First-principles data

monoclinic Pt8Co2Mn (#12), -1% biaxial strain in the (100) plane
functional: PET-OMat-S (machine-learned potential)
strain energy: 2.251 meV atom⁻¹
⟨σ_∥⟩ (tension positive): -2.536 GPa

orthorhombic AgC2N3 (#62), at 2 GPa
functional: r²SCAN
longest C bond length in the first coordination shell: 1.286 Å
ΔV/V: -9.023 %

monoclinic C7H8N2OS (#14)
functional: r2SCAN+rVV10
ΔE_f: -0.1 eV per atom

HfZrPd3 (C2/m)
functional: r²SCAN
(ρλ)_max (worst transport axis): 25.9 ×10⁻¹⁶ Ω m²

monoclinic HfO2 (#14), Ba-Mg pair (Ba_Hf–Mg_Hf)
functional: HSE06
remark: the host may rearrange around Ba_Hf–Mg_Hf(0); the host may rearrange around Ba_Hf–Mg_Hf(-2)
(2-/0) thermodynamic transition level above the valence band edge: 1.23 eV
(2-/0) thermodynamic transition level below the conduction band edge: 4.46 eV

monoclinic AlGa3Sc3 (#12)
functional: r²SCAN
electric field gradient V_zz at Al: 1.37 ×10²¹ V/m²
EFG asymmetry (Al): 0.66
Al quadrupolar coupling constant C_Q (absolute value): 4.86 MHz
position of the highest-frequency peak in the aluminum NQR spectrum: 1.36 MHz

chalcopyrite GaAgS2 (#122)
functional: r²SCAN
constant-volume specific heat capacity at 298 K: 0.376 kJ/(kg K)

tetragonal IrCeSi3 (#107), on the lattice of LuIrSi3
functional: r²SCAN
min. optical phonon freq. at Γ (imag. as negative): 112.4 cm⁻¹

monoclinic Au3GeSb (#12)
functional: r²SCAN
(ρλ)_max (worst transport axis): 30.0 ×10⁻¹⁶ Ω m²

CsCl-type PrHg(100)/orthorhombic PbZrO3(001) interface
functional: r2SCAN+rVV10
shortest interatomic distance across the interface: 2.36 Å
interface dipole potential: 0.265 eV

ScWN3 (R3c), interstitial N, in equilibrium with the phases into which the crystal would decompose
functional: r2SCAN with HSE06 band edges
remark: further charges may be stable
defect formation energy at the valence band maximum (q = -1): 4.73 eV
defect formation energy at the valence band maximum (q = -3): 10.41 eV

rhombohedral Ti7Ba2O16 (#148), free carriers (electrons)
functional: HSE06 with spin–orbit coupling
remark: The electrons are so heavy that they may hop rather than move in bands, which the calculation assumes
thermoelectric power (TEP) at 900 K with doping of 1e+18 per cubic centimetre: -873 μV K⁻¹
thermoelectric power (TEP) at 900 K with doping of 1e+19 per cubic centimetre: -675 μV K⁻¹
thermoelectric power (TEP) at 900 K with doping of 1e+20 per cubic centimetre: -476 μV K⁻¹
thermoelectric power (TEP) at 900 K with doping of 1e+21 per cubic centimetre: -276 μV K⁻¹

Hf4CuGe4 (C2/m)
functional: r²SCAN
ΔE_f: -0.6 eV per atom

Zr2CuAs4 (P-4m2), -0.75% biaxial strain in the (001) plane
functional: HSE06
volume: 18 A^3/atom

CaCo4O8 (C2/m)
functional: r2SCAN+U
volume: 11 A^3/atom

cubic GaP(110) covered by orthorhombic CoGe2(201)
functional: r2SCAN+rVV10 with HSE06 band edges
remark: this method failed a lab check: a barrier's change between two metals on one substrate
electron injection barrier: 1.02 eV
hole injection barrier: 1.19 eV

hexagonal Mo15S19 (#176), (0001) slab, terminated by S over 3 Mo, 3 S and S and, on the other side, terminated by S over 3 Mo, 3 S and Mo3S3
functional: r²SCAN
mean E_surf: 0.69 J m⁻²
average tensile surface stress (τ_11 + τ_22)/2: 0.0 N/m

ScV2O6 (Cm)
functional: GW (G0W0 from HSE06)
calculated smallest valence-to-conduction band separation at the same k-point: 2.39 eV
calculated E_gap with SO coupling: 2.27 eV
energy separation between the spin-up and spin-down valence band maxima: 2.41 eV
absolute energy difference between the majority- and minority-spin CBMs: 0.00 eV
QP renormalization factor Z_VBM: 0.74
quasiparticle renormalization factor Z at the CBM: 0.74

orthorhombic SrLiSb (#62)
functional: r2SCAN+rVV10 shifted to the HSE06 gap
n(0): 2.94
ε_inf: 8.63
RI at 589 nm: 3.62
long-wavelength Δn: 0.040
birefringence at 589 nm: 0.051
direct absorption edge (α = 1 μm⁻¹): 1.75 eV

Ba2Sr2CaTi5O15 (Pm)
functional: DD-r2SCANH with spin-orbit coupling
calculated band-gap energy: 3.9 eV

orthorhombic Bi3Sb2Se (#71)
functional: GGA-PBEsol
volume: 30 A^3/atom

orthorhombic Dy3O4Br (#63)
functional: r2SCAN shifted to the HSE06 gap
n(0): 1.92
ε_inf: 3.70
RI at 589 nm: 1.95
long-wavelength Δn: 0.012
birefringence at 589 nm: 0.014
Abbe number: 43

Y2Ga2Al (Immm)
functional: r²SCAN
real relative permittivity (n² − k²) at 633 nm: -0.53
ε_2 at 633 nm: 17

SrNiF4 (Cmc21)
functional: r2SCAN+U
elastic constant C11: 193 GPa
elastic constant C12: 45.9 GPa
elastic constant C13: 69.9 GPa
elastic constant C22: 94.1 GPa
elastic constant C23: 49.8 GPa
elastic constant C33: 108 GPa